Calculated properties

- chalcopyrite copper aluminum selenide (I$\bar{4}$2d): PET-OMAD-S (machine-learned potential) volume of the conventional unit cell 340.7 Å³, number of formula units Z 4
- ZrPt6Si4 (P-6m2): AM05 volume of the conventional unit cell 164.6 Å³, number of atoms in the cell 11
- rock-salt zirconium(III) nitride (Fm$\bar{3}$m): GGA-PBEsol volume of the conventional unit cell (8 atoms) 94.33 Å³
- MoSTe (R3m): PBE+D3(BJ) volume of the conventional unit cell (hexagonal axes) 181.2 Å³, number of formula units Z 3
- Mg$_{2}$Cd$_{2}$S$_{3}$Se (P4/mmm): PET-OMat-S (machine-learned potential) volume of the conventional unit cell 162.0 Å³, number of formula units Z 1
- triclinic RbLi2InBr5Cl (#1): r²SCAN volume of the conventional unit cell (10 atoms) 321.5 Å³
- CaRuAl$_{2}$ (P4/mmm): SOGGA11 volume of the conventional unit cell (Z = 1) 76.32 Å³
- Ra$_{2}$ZnTeO$_{6}$ (Fm$\bar{3}$m): r²SCAN volume of the conventional unit cell (40 atoms) 567.6 Å³, volume per atom 14.19 Å³
- ZrPtSSe3 (P3m1): r2SCAN+D3(BJ) volume of the conventional unit cell 137.3 Å³, number of formula units Z 1
- BaMgTl$_{2}$Cl$_{6}$ (R$\bar{3}$): r2SCAN+rVV10+SOC volume of the conventional unit cell (hexagonal axes, Z = 3) 892.9 Å³, volume per atom 29.76 Å³
- MgZnHfO4 (Cm): WC volume of the conventional unit cell 180.8 Å³, number of atoms in the cell 14
- GePbCSn (P3m1): AM05 volume of the conventional unit cell (4 atoms) 89.28 Å³, volume per atom 22.32 Å³